r2SCAN+rVV10 gives fcc Pd(111)/hexagonal Al5C3N(0001) a minimum interfacial distance of 2.25 Å and a potential step due to the interface dipole of 1.64 eV. r2SCAN+rVV10 predicts that cubic ZrN(100)/rock-salt LiI(100), coincidence cell 2 has a minimum interfacial distance of 3.17 Å and a potential step due to the interface dipole of 0.0883 eV. r2SCAN+rVV10 gives Fm-3m Au(111) on Pnna BiTaO4(010) a minimum interfacial distance of 3.20 Å and a potential step due to the interface dipole of 0.905 eV. r2SCAN+rVV10 gives Pm-3m TaIr3(100) on Cm B4C(010) a minimum interfacial distance of 1.96 Å. r2SCAN+rVV10 predicts that fcc Rh(100)/tetragonal GeO2(110) has a minimum interfacial distance of 1.97 Å and a potential step due to the interface dipole of -1.71 eV. r2SCAN+rVV10 predicts that MoSi2-type TaNi2(110)/cubic AlP(110) has a minimum interfacial distance of 2.31 Å and a potential step due to the interface dipole of 0.184 eV. r2SCAN+rVV10 predicts that cubic NiMnSb(111)/hexagonal LaSeF(0001) has a minimum interfacial distance of 2.38 Å and a potential step due to the interface dipole of -1.04 eV. r2SCAN+rVV10 predicts that hexagonal Zr(0001)/tetragonal CuInSe2(101) has a minimum interfacial distance of 2.61 Å and a potential step due to the interface dipole of -0.76 eV. r2SCAN+rVV10 predicts that tetragonal Ti3Ge(110)/zinc-blende ZnTe(110) has a minimum interfacial distance of 2.65 Å and a potential step due to the interface dipole of -0.86 eV. r2SCAN+rVV10 predicts that fcc Pt(111)/hexagonal BeO(11-20) has a minimum interfacial distance of 2.16 Å and a potential step due to the interface dipole of 1.19 eV. r2SCAN+rVV10 predicts that orthorhombic ScGe2(010)/hexagonal MgTe(11-20) has a minimum interfacial distance of 2.62 Å and a potential step due to the interface dipole of 0.635 eV. r2SCAN+rVV10 gives fcc Pt(111)/rhombohedral MgCO3(10-14) a minimum interfacial distance of 2.31 Å and a potential step due to the interface dipole of 0.798 eV. r2SCAN+rVV10 gives I4/mmm MoSi2(001) on Fm-3m NaI(100) a minimum interfacial distance of 3.02 Å and a potential step due to the interface dipole of 0.89 eV. r2SCAN+rVV10 gives cubic Mo3Ga(110)/orthorhombic Pb3O4(100) a minimum interfacial distance of 1.97 Å and a potential step due to the interface dipole of -0.698 eV. r2SCAN+rVV10 gives cubic CdS(110)/cubic Y3Al5O12(110) a minimum interfacial distance of 2.10 Å. r2SCAN+rVV10 gives bcc Na(110)/M'-GdTaO4(001) a minimum interfacial distance of 2.24 Å and a potential step due to the interface dipole of -0.34 eV. r2SCAN+rVV10 predicts that Im-3m Mo(100) on P42/mnm ZnF2(100) has a minimum interfacial distance of 2.11 Å and a potential step due to the interface dipole of -1.65 eV. r2SCAN+rVV10 predicts that monoclinic LaNbO4(010)/cubic Cu3NbS4(110) has a minimum interfacial distance of 1.93 Å. r2SCAN+rVV10 predicts that Pbcn Mo2C(111) on I41md NbAs(001) has a minimum interfacial distance of 2.20 Å. r2SCAN+rVV10 predicts that hexagonal Ru(10-10)/zinc-blende AlSb(110) has a minimum interfacial distance of 2.43 Å and a potential step due to the interface dipole of 0.574 eV. r2SCAN+rVV10 gives bcc K(100)/rock-salt LiF(100) a minimum interfacial distance of 3.09 Å and a potential step due to the interface dipole of 0.937 eV. r2SCAN+rVV10 predicts that cubic YZn(110)/trigonal Mg3Nb6O11(11-20) has a minimum interfacial distance of 2.09 Å and a potential step due to the interface dipole of 0.05 eV. r2SCAN+rVV10 gives hexagonal Cr2AlC(0001)/rock-salt LiF(100) a minimum interfacial distance of 2.34 Å and a potential step due to the interface dipole of 2.66 eV. r2SCAN+rVV10 predicts that hexagonal WN(10-10)/sillenite Bi12SiO20(110) has a minimum interfacial distance of 2.78 Å and a potential step due to the interface dipole of 0.28 eV.